As2 Mg2 Ni1 Pd1 (space group Ibam, #72) | r2SCAN | single-crystal elastic constant C44 41.6 GPa | single-crystal elastic constant C55 45.3 GPa | single-crystal elastic constant C66 42.1 GPa
wurtzite MnTe, (11-20) facet, 4.4 Å thin film | optB86b-vdW (remark: not the ground state) | largest on-site spin moment 4.321 μ_B
Ba2Rh2In3 (space group C2/m), (20-1) surface, ending in Ba over In | r2SCAN | Ba surface-atom displacement along the outward normal, referenced to the slab center -0.29 Å
Ag1 O6 Sn1 Te1 (space group C2/c, #15) | r2SCAN | asymptotic Curie temperature -96 K
Nb5 Sc1 Ta3 (space group Imm2, #44) | r2SCAN | theoretical E_gap 0.00 eV
C4H20B4Br2N2O6 (space group P-1, #2), 3 GPa | rev-vdW-DF2 (remark: doubtful) | me* 7.47 mₑ
Pd7 Sb2 Sn1 Te2 (space group I4/mmm, #139) | r2SCAN | ε2^inter(3 eV) 8.1 | ε2^inter(5 eV) 5.6
SrLa2ZnO5 (space group I4/mcm) | PBEsol | elastic modulus C33 190.3 GPa | elastic modulus C44 39.87 GPa | maximum zone-centre vibrational frequency of the computational cell 639.5 cm-1 | ν_VRH 0.311 | polycrystalline longitudinal sound velocity 5.233 km/s | transverse elastic wave velocity in the polycrystal 2.743 km/s
Cu6Sn5(001) on a cubic CdSe(110) substrate | r²SCAN+rVV10 | d_min (film–substrate) 2.33 Å | interfacial dipole -0.47 eV
Ga2 Mg6 N1 (space group Fm-3m, #225) | r2SCAN | volume 17.5 Å³/atom
Al1 Au1 Ba1 Ge2 (space group I4mm, #107) | r2SCAN | DOS near EF (about ±0.2 eV) 0.327 states/eV per atom | isotropically averaged Drude plasma energy 5.487 eV | unscreened plasma energy in the basal plane 6.038 eV | c-axis unscreened plasma energy 4.172 eV | directionally averaged resistivity–mean free path product 15.77 10⁻¹⁶ Ω m² | basal-plane ρλ 13.42 10⁻¹⁶ Ω m²
C2 Si1 Ti1 (space group P-4m2, #115), +1% axial strain in the [001] direction | LDA (VWN) | theoretical E_gap 0.15 eV
C16 Ga1 Ta8 Zr7 (space group P-1, #2) | r2SCAN | ρ 10.25 g cm⁻³ | cohesive energy of the solid 7.87 eV/atom | density of states at the Fermi level 0.243 per eV per atom
Co1 Fe4 Ni2 (space group R-3m, #166), (10-14) facet | r2SCAN | γ_surf 2.49 J m-2
La1 Sr2 Zn3 (space group Cmmm, #65) | r2SCAN | colour parameter L* 83 | CIELAB a* (+ red, − green) -6 | yellowness (b*) 4 | metric chroma C*ab 7
Hg1 Pd5 (space group C2/m, #12) | PET-OMat-S (machine-learned potential) | volume 16.2 Å³/atom